Computed values

1. ScZrPdAu (Pmm2): r2SCAN unit-cell volume (Z = 2) 151.2 Å³
2. Cl3NaV (No. 15): r²SCAN+U cell volume 924.8 Å³, number of formula units Z 8, volume per atom 23.12 Å³
3. AgY6Zn (No. 187): RPBE conventional cell volume 226.0 Å³, number of atoms in the cell 8
4. Al4CuRu (No. 97): PBEsol conventional cell volume 181.3 Å³, number of atoms in the cell 12
5. Co3MnPt12 (No. 123): r2SCAN volume of the unit cell 233.9 Å³, number of formula units Z 1
6. Cu2Se2SiTe2Zn (No. 42): HSE06 volume of the unit cell 773.2 Å³, number of formula units Z 4
7. RuCoNiSi6 (Imm2): PET-OMat-S (machine-learned potential) unit cell volume 248.8 Å³, number of atoms in the cell 18
8. Br2Cl4InRbSn (No. 5): PBEsol cell volume V (18 atoms) 623.5 Å³
9. Rh6AgCu (C2/m): HSE06 cell volume V 219.9 Å³, number of atoms in the cell 16
10. Cd2Hg2SeTe3 (No. 156): r2SCAN volume of the unit cell 272.0 Å³, number of formula units Z 1
11. InN2Y (No. 12): PBEsol unit cell volume 323.3 Å³, number of formula units Z 6
12. CN4Ta2V3 (No. 8): PET-MAD-S 1.6 (machine-learned potential) volume of the unit cell 192.8 Å³, number of formula units Z 2
13. WPt (P4/mmm): r2SCAN unit cell volume (Z = 1) 30.58 Å³
14. calcium magnesium silicide (No. 62): r²SCAN+rVV10 cell volume V (12 atoms) 271.6 Å³
15. In5Sn3 (No. 123): TM volume of the unit cell (8 atoms) 201.9 Å³
16. gallium oxide (No. 166): r²SCAN+rVV10 unit cell volume (hexagonal axes) 332.7 Å³, number of formula units Z 6, volume per atom 11.09 Å³
17. wurtzite mercury sulfide: Stillinger-Weber (force field) volume of the unit cell 100.5 Å³, number of formula units Z 2
18. AgGaPd2 (No. 123): LDA unit cell volume 57.69 Å³, number of formula units Z 1
19. cuprite cuprous oxide: PBE conventional cell volume 79.98 Å³, number of atoms in the cell 6
20. Hf3Si4Zr (No. 6): PBEsol volume of the unit cell 134.7 Å³, number of atoms in the cell 8
21. BaCrSb2 (No. 139): PET-OMat-S (machine-learned potential) unit cell volume (16 atoms) 499.0 Å³
22. BiGa3N4 (No. 6): PBE volume of the conventional unit cell 109.8 Å³, number of atoms in the cell 8
23. HfMoO5 (No. 6): PET-MAD-S 1.6 (machine-learned potential) volume of the conventional unit cell (14 atoms) 183.0 Å³
24. MgO6Sr2Te (No. 12): optPBE-vdW unit cell volume (Z = 2) 258.1 Å³